PuRh3 (space group Pm-3m)
functional: r²SCAN
Pu-projected spin moment magnitude from a calculation with spin-orbit coupling: 3.75 μ_B

Ni5Pd12Pt (space group No. 12)
functional: r²SCAN
Ni-projected spin moment magnitude from a calculation with spin-orbit coupling: 1.16 μ_B
Pd-projected spin moment magnitude from a calculation with spin-orbit coupling: 0.29 μ_B
Pt-projected spin moment magnitude from a calculation with spin-orbit coupling: 0.35 μ_B
net μ_spin (SOC): 9.02 μB per formula unit

AuNiRhSc (space group No. 47)
functional: r²SCAN
Ni-projected spin moment magnitude from a calculation with spin-orbit coupling: 0.52 μ_B
Rh-projected spin moment magnitude from a calculation with spin-orbit coupling: 0.22 μ_B
net μ_spin (SOC): 0.58 μB per formula unit

K2Np3O14Se2 (space group No. 2)
functional: r2SCAN+U
Np-projected spin moment magnitude from a calculation with spin-orbit coupling: 0.74 μ_B
net μ_spin (SOC): 0.93 μB per formula unit

Ce2HfSe5 (space group No. 62)
functional: r²SCAN
Ce-projected spin moment magnitude from a calculation with spin-orbit coupling: 0.99 μ_B
net μ_spin (SOC): 1.98 μB per formula unit

Br3ClPu (space group No. 74)
functional: r2SCAN+rVV10
Pu-projected spin moment magnitude from a calculation with spin-orbit coupling: 3.85 μ_B

CoHfMgRh (space group No. 99)
functional: r²SCAN
Co-projected spin moment magnitude from a calculation with spin-orbit coupling: 1.11 μ_B

HfCo2Au (space group P4/mmm)
functional: r²SCAN
Hf-projected spin moment magnitude from a calculation with spin-orbit coupling: 0.23 μ_B
Co-projected spin moment magnitude from a calculation with spin-orbit coupling: 0.82 μ_B
net μ_spin (SOC): 0.96 μB per formula unit

IrNiO4 (space group No. 13)
functional: r2SCAN+U
Ni-projected spin moment magnitude from a calculation with spin-orbit coupling: 1.52 μ_B
Ir-projected spin moment magnitude from a calculation with spin-orbit coupling: 0.73 μ_B

Na2AgUS4 (space group P2/m)
functional: r²SCAN
U-projected spin moment magnitude from a calculation with spin-orbit coupling: 1.07 μ_B

LiGdYbS3 (space group C2/m)
functional: r²SCAN
Gd-projected spin moment magnitude from a calculation with spin-orbit coupling: 6.95 μ_B
net μ_spin (SOC): 0.06 μB per formula unit

Tl2InVBr6 (space group P-1)
functional: r2SCAN+U+rVV10
V-projected spin moment magnitude from a calculation with spin-orbit coupling: 1.88 μ_B